Computed values

Compound, Space group, Functional, Result
CaMo6Se4S4, P1, r²SCAN, energy above hull 0.0 meV/atom; cohesive energy 4.79 eV/atom; states at Fermi level 0.28 per eV per atom; unenhanced Sommerfeld coefficient 9.9 mJ/(mol K²); density 5.85 g/cm³
Sr3RhZn, Pmmn, r²SCAN, energy above hull 80 meV/atom; cohesive energy 2.68 eV/atom; states at Fermi level 0.60 per eV per atom; unenhanced Sommerfeld coefficient 7.05 mJ/(mol K²); density 4.34 g/cm³
PdPt, I41/amd, r²SCAN, energy above hull 9 meV/atom; cohesive energy 4.92 eV/atom; states at Fermi level 1.14 per eV per atom; unenhanced Sommerfeld coefficient 5.38 mJ/(mol K²); density 16.56 g/cm³; formation energy with spin-orbit coupling -0.034 eV/atom
Pa8TiS17, C2/m, r²SCAN, energy above hull 0.0 meV/atom; cohesive energy 5.99 eV/atom; states at Fermi level 0.33 per eV per atom; unenhanced Sommerfeld coefficient 20.0 mJ/(mol K²); density 6.94 g/cm³; formation energy with spin-orbit coupling -1.915 eV/atom
TiMo2Sn, Ama2, r²SCAN, energy above hull 7 meV/atom; cohesive energy 4.98 eV/atom; states at Fermi level 0.40 per eV per atom; unenhanced Sommerfeld coefficient 3.76 mJ/(mol K²); density 8.91 g/cm³; formation energy with spin-orbit coupling -0.182 eV/atom
ScPd4Zn5, P4/mmm, r²SCAN, energy above hull 59 meV/atom; cohesive energy 3.31 eV/atom; states at Fermi level 0.43 per eV per atom; unenhanced Sommerfeld coefficient 10.0 mJ/(mol K²); density 8.97 g/cm³
LaPt2Al2, P4/nmm, r²SCAN, energy above hull 13 meV/atom; cohesive energy 5.69 eV/atom; states at Fermi level 0.75 per eV per atom; unenhanced Sommerfeld coefficient 8.85 mJ/(mol K²); density 9.93 g/cm³; formation energy with spin-orbit coupling -1.183 eV/atom
MnSbS3, Pnma, r2SCAN+rVV10, energy above hull 6 meV/atom; cohesive energy 3.71 eV/atom; states at Fermi level 0.09 per eV per atom; unenhanced Sommerfeld coefficient 1.10 mJ/(mol K²); density 4.36 g/cm³; formation energy with spin-orbit coupling -0.609 eV/atom
CaMgBi3, Pbcm, r2SCAN+rVV10, energy above hull 109 meV/atom; cohesive energy 2.77 eV/atom; states at Fermi level 0.48 per eV per atom; unenhanced Sommerfeld coefficient 5.65 mJ/(mol K²); density 7.87 g/cm³; formation energy with spin-orbit coupling -0.421 eV/atom
MnRhAs, Pnma, r²SCAN, energy above hull 9 meV/atom; cohesive energy 4.36 eV/atom; states at Fermi level 0.65 per eV per atom; unenhanced Sommerfeld coefficient 4.62 mJ/(mol K²); density 8.55 g/cm³
MoRh6Pt2, C2/m, r²SCAN, energy above hull 43 meV/atom; cohesive energy 5.67 eV/atom; states at Fermi level 0.99 per eV per atom; unenhanced Sommerfeld coefficient 20.97 mJ/(mol K²); density 14.34 g/cm³; formation energy with spin-orbit coupling -0.155 eV/atom
Ba2CuZn3Ge4, P-4m2, r²SCAN, energy above hull 45 meV/atom; cohesive energy 3.18 eV/atom; states at Fermi level 0.30 per eV per atom; unenhanced Sommerfeld coefficient 7.0 mJ/(mol K²); density 6.47 g/cm³
LaRuPd2Ga4, R-3m, r²SCAN, energy above hull 77 meV/atom; cohesive energy 4.37 eV/atom; states at Fermi level 0.42 per eV per atom; unenhanced Sommerfeld coefficient 8.00 mJ/(mol K²); density 8.55 g/cm³
Fe2Co3Si, Cmmm, r²SCAN, energy above hull 43 meV/atom; cohesive energy 5.00 eV/atom; states at Fermi level 0.29 per eV per atom; unenhanced Sommerfeld coefficient 4.02 mJ/(mol K²); density 7.85 g/cm³
Y2Rh5CuSi2, P4/mbm, r²SCAN, energy above hull 60 meV/atom; cohesive energy 5.72 eV/atom; states at Fermi level 0.36 per eV per atom; unenhanced Sommerfeld coefficient 8.5 mJ/(mol K²); density 8.53 g/cm³
Pt5Ge, C2/m, r²SCAN, energy above hull 81 meV/atom; cohesive energy 5.51 eV/atom; states at Fermi level 0.70 per eV per atom; unenhanced Sommerfeld coefficient 9.84 mJ/(mol K²); density 18.85 g/cm³; formation energy with spin-orbit coupling -0.108 eV/atom
BiF4, I4_1/amd, r²SCAN, energy above hull 64 meV/atom; cohesive energy 3.31 eV/atom; states at Fermi level 0.12 per eV per atom; unenhanced Sommerfeld coefficient 1.35 mJ/(mol K²); density 6.64 g/cm³; formation energy with spin-orbit coupling -2.028 eV/atom
La8SiBi5, I-4, r2SCAN+rVV10, energy above hull 29 meV/atom; cohesive energy 4.74 eV/atom; states at Fermi level 0.81 per eV per atom; unenhanced Sommerfeld coefficient 26.7 mJ/(mol K²); density 7.79 g/cm³; formation energy with spin-orbit coupling -1.054 eV/atom
Li2CuSn, F-43m, r²SCAN, energy above hull 0.0 meV/atom; cohesive energy 2.91 eV/atom; states at Fermi level 0.25 per eV per atom; unenhanced Sommerfeld coefficient 2.36 mJ/(mol K²); density 5.32 g/cm³; formation energy with spin-orbit coupling -0.334 eV/atom
Y3Mg2Pd2, Cmmm, r²SCAN, energy above hull 60 meV/atom; cohesive energy 3.96 eV/atom; states at Fermi level 0.58 per eV per atom; unenhanced Sommerfeld coefficient 9.59 mJ/(mol K²); density 5.12 g/cm³
Y2FeRh5B2, P4/mbm, r²SCAN, energy above hull 33 meV/atom; cohesive energy 5.96 eV/atom; states at Fermi level 0.37 per eV per atom; unenhanced Sommerfeld coefficient 8.8 mJ/(mol K²); density 9.06 g/cm³
LaNiGa2, R-3m, r²SCAN, energy above hull 61 meV/atom; cohesive energy 4.18 eV/atom; states at Fermi level 0.60 per eV per atom; unenhanced Sommerfeld coefficient 5.64 mJ/(mol K²); density 6.99 g/cm³
HfCoNiSi2, I-4m2, r²SCAN, energy above hull 18 meV/atom; cohesive energy 5.75 eV/atom; states at Fermi level 0.34 per eV per atom; unenhanced Sommerfeld coefficient 3.95 mJ/(mol K²); density 8.78 g/cm³; formation energy with spin-orbit coupling -0.728 eV/atom
Ti4V2In3C3, C2/c, r²SCAN, energy above hull 0.0 meV/atom; cohesive energy 5.52 eV/atom; states at Fermi level 0.46 per eV per atom; unenhanced Sommerfeld coefficient 13.1 mJ/(mol K²); density 6.49 g/cm³
K3Pb2CeSe6, C2/m, r2SCAN+rVV10, energy above hull 29 meV/atom; cohesive energy 3.72 eV/atom; states at Fermi level 0.57 per eV per atom; unenhanced Sommerfeld coefficient 16.0 mJ/(mol K²); density 5.22 g/cm³; formation energy with spin-orbit coupling -1.226 eV/atom
RhZn, Pm-3m, r²SCAN, energy above hull 0.0 meV/atom; cohesive energy 3.89 eV/atom; states at Fermi level 0.47 per eV per atom; unenhanced Sommerfeld coefficient 2.20 mJ/(mol K²); density 10.5 g/cm³
ScIrZn, Cmcm, r²SCAN, energy above hull 64 meV/atom; cohesive energy 4.96 eV/atom; states at Fermi level 0.53 per eV per atom; unenhanced Sommerfeld coefficient 3.78 mJ/(mol K²); density 10.02 g/cm³; formation energy with spin-orbit coupling -0.743 eV/atom
YRh2Ge2, P4/nmm, r²SCAN, energy above hull 40 meV/atom; cohesive energy 5.47 eV/atom; states at Fermi level 0.53 per eV per atom; unenhanced Sommerfeld coefficient 6.25 mJ/(mol K²); density 8.34 g/cm³
LaIn2, Imma, r²SCAN, energy above hull 0.0 meV/atom; cohesive energy 3.58 eV/atom; states at Fermi level 0.43 per eV per atom; unenhanced Sommerfeld coefficient 3.06 mJ/(mol K²); density 7.17 g/cm³
Mn4Ni15In, P4/mmm, r²SCAN, energy above hull 20 meV/atom; cohesive energy 4.42 eV/atom; states at Fermi level 0.49 per eV per atom; unenhanced Sommerfeld coefficient 23.2 mJ/(mol K²); density 8.80 g/cm³
Sr3In2Ge4, C2/m, r²SCAN, energy above hull 36 meV/atom; cohesive energy 3.41 eV/atom; states at Fermi level 0.07 per eV per atom; unenhanced Sommerfeld coefficient 1.44 mJ/(mol K²); density 5.40 g/cm³
MgRh2Bi, I4/mmm, r²SCAN, energy above hull 79 meV/atom; cohesive energy 4.03 eV/atom; states at Fermi level 0.26 per eV per atom; unenhanced Sommerfeld coefficient 2.48 mJ/(mol K²); density 10.85 g/cm³; formation energy with spin-orbit coupling -0.253 eV/atom